DFT results

Calculations on the Ti 2p3/2 XPS peak of cubic TiSrO$_{3}$ with hybrid DFT (HSE06) yield a binding energy with respect to the top of the valence band of 455.51 eV.

Calculations on the GaAs–Al$_{0.75}$In$_{0.25}$As heterointerface grown on GaAs(001) with HSE06 + SOC yield a conduction band offset (Al0.75In0.25As relative to GaAs) of 0.174 eV, a valence band offset (GaAs relative to Al0.75In0.25As) of 0.312 eV, a theoretical energy gap of GaAs of 1.30 eV and a theoretical energy gap of Al0.75In0.25As of 1.79 eV.

Calculations on n-type carriers in Ru$_{2}$Si$_{3}$ (space group Pbcn, #60) with HSE06 + SOC yield a Seebeck coefficient α for a doping density of 1e+18/cm³ at 900 K of -652 μV/K, a Seebeck coefficient α for a doping density of 1e+19/cm³ at 900 K of -501 μV/K, a Seebeck coefficient α for a doping density of 1e+20/cm³ at 900 K of -304 μV/K and a Seebeck coefficient α for a doping density of 1e+21/cm³ at 900 K of -122 μV/K.

Calculations on Ge on Ca's site in CaGeO3 perovskite (space group Pnma) with hybrid DFT (HSE06) (remark: further charges may be stable) yield an ε(0/2+) − E$_{v}$ of 2.37 eV and an E$_{c}$ − ε(0/2+) of 1.52 eV.

Calculations on MgSb2F12 (space group C2) (at 300 K) with r2SCAN+rVV10 yield a cubic-to-harmonic force ratio in percent at classical thermal displacements of 17, a percent 4-phonon contribution to τ⁻¹ of heat-carrying phonons of 13 and a percentage of lattice thermal conductivity from wave-like tunnelling of 16.

With DFT (r2SCAN), we obtain for IrNiSrB$_{2}$ (space group I-4m2, #119) a bulk modulus B of 103 GPa.

With DFT (r2SCAN), we obtain for PtMoHf$_{2}$ (space group Fm-3m, #225) a C$_{abs}$/V of a small sphere in water (400–700 nm) of 12 μm²/μm³ and a C$_{abs}$/V of a small sphere in water (700–1350 nm) of 3.8 μm²/μm³.

Calculations on GaInCu$_{2}$Se$_{4}$ (space group I-4, #82) with HSE06 + SOC yield an intrinsic a-axis conductivity per unit relaxation time (σ$_{a}$/τ) at T = 600 K of 0.00020 ×10¹⁸ per Ω m s, an intrinsic a-axis conductivity per unit relaxation time (σ$_{a}$/τ) at T = 900 K of 0.010 ×10¹⁸ per Ω m s, an intrinsic c-axis conductivity per unit relaxation time (σ$_{c}$/τ) at T = 600 K of 0.00018 ×10¹⁸ per Ω m s and an intrinsic c-axis conductivity per unit relaxation time (σ$_{c}$/τ) at T = 900 K of 0.0097 ×10¹⁸ per Ω m s.

With r2SCAN shifted to the HSE06 gap, we obtain for Pb4GaSb3O13 (space group R3m) a theoretical absorption edge offset above E$_{g}$ of 0.67 eV, an E$_{onset}$ (direct absorption, α = 10/μm) of 3.85 eV, an α at 589 nm (direct transitions only) of 0.00 per μm and an ideal solar cell efficiency for a 0.5 μm thick absorber with direct absorption only of 4.2 %.

Calculations on beta-CoCsO$_{2}$ (double counting: following, kelvin: 600) with r2SCAN+DMFT at 600 K yield a magnetic-ion contribution to the states at the poorer edge of the DMFT gap (0 if there is no gap or a wide band sets it) of 68 %.

With DFT (PBEsol), we obtain for PtLa$_{4}$O$_{8}$ (space group Cmmm, #65) a ΔE$_{f}$ of -2.76 eV per atom.

Calculations on Ga$_\text{i}$ in orthorhombic perovskite GaLaO$_{3}$ (defect formation energy minimized over growth conditions) with r2SCAN with HSE06 band edges (remark: further charges may be stable) yield an E$_{form}$ at the VBM (q = +3) of -3.40 eV, an E$_{form}$ at the VBM (q = +2) of 0.10 eV and an E$_{form}$ at the VBM (q = +1) of 3.54 eV.

With SevenNet-l3i5 (machine-learned potential), we obtain for Zr8NiPtAlGa (space group P422) (1 + 1 superlattice) an average volume per atom of 20.3 Å³/atom.

With hybrid DFT (HSE06), we obtain for neutral Ga$_\text{i}$ in Ga$_{6}$PAs$_{4}$Sb (space group Cm, #8) (36-atom cell, chemical potentials of the pure elements) (remark: doubtful: it includes the strain energy of another functional's geometry) an E$_{form}$ of 2.75 eV.

With hybrid DFT (HSE06), we obtain for a B$_\text{Al}$-Be$_\text{Al}$ pair in w-AlN a pairing energy for B$_\text{Al}^{×}$ + Be$_\text{Al}^{×}$ ⇌ (B$_\text{Al}$-Be$_\text{Al}$)$^{×}$ (energy cost of separating the pair) of 0.49 eV and a pairing energy for B$_\text{Al}^{×}$ + Be$_\text{Al}$′ ⇌ (B$_\text{Al}$-Be$_\text{Al}$)′ (energy cost of separating the pair) of -0.01 eV.

Calculations on F-43m BeSe(111)B on Fm-3m ZrO2(111), fit 4 with r2SCAN+rVV10 yield a W$_{sep}$ of 1.37 J m⁻², a closest atomic contact across the interface of 1.48 Å and a dipole-induced potential shift at the interface of 0.841 eV.

Calculations on GaInSiF$_{6}$ (space group P3m1, #156) with DFT (r2SCAN) yield a 4p orbital population per Ga atom (occupied states) of 0.5, an occupied Ga 4p band centre relative to the VBM of -3.75 eV, a 3p orbital population per Si atom (occupied states) of 0.7, an occupied Si 3p band centre relative to the VBM of -6.30 eV, a 2p orbital population per F atom (occupied states) of 5.6 and an occupied F 2p band centre relative to the VBM of -4.21 eV.

With DFT (r2SCAN), we obtain for SnSrBa (space group F-43m, #216) a minimum barium–tin bond distance d$_{min}$ of 3.57 Å and a minimum strontium–tin bond distance d$_{min}$ of 3.57 Å.

Calculations on Lu3Ru2Ge3 (space group Cmcm) with DFT (r2SCAN) yield a mean Bader basin volume V$_{Bader}$ of Lu of 15.3 Å³, a mean Bader basin volume V$_{Bader}$ of Ru of 21.5 Å³ and a mean Bader basin volume V$_{Bader}$ of Ge of 20.9 Å³.

Calculations on ordered Ba$_{0.25}$Sr$_{0.75}$S (space group Cmmm, #65) with r2SCAN and r2SCAN+rVV10 yield a static dielectric constant of 11.0.

Calculations on AlCoCuSe$_{4}$ (space group P4$_{1}$22, #91) (300 K) with DFT (r2SCAN) yield a frequency at which the normalised accumulated lattice thermal conductivity reaches 50% of 44 cm-1 and a frequency at which the normalised accumulated lattice thermal conductivity reaches 90% of 84 cm-1.

Calculations on CuRhNiTa (space group I-4m2, #119) with DFT (r2SCAN) yield a density of states at the Fermi level with spin-orbit coupling of 0.44 per eV per atom and a cohesive energy E$_{c}$ including the spin-orbit interaction of 5.67 eV per atom.

With DFT (r2SCAN), we obtain for Ge3N4 (space group P31c) (at 300 K) a frequency at which the normalised accumulated lattice thermal conductivity reaches 50% of 74 cm-1 and a frequency at which the normalised accumulated lattice thermal conductivity reaches 90% of 188 cm-1.

With DFT (r2SCAN), we obtain for CoMnCrSi (space group F-43m, #216) a Cr-3d N(E$_{F}$) per eV per Cr atom of 0.56, a Mn-3d N(E$_{F}$) per eV per Mn atom of 0.39, a Co-3d N(E$_{F}$) per eV per Co atom of 0.061 and a Si-3p N(E$_{F}$) per eV per Si atom of 0.072.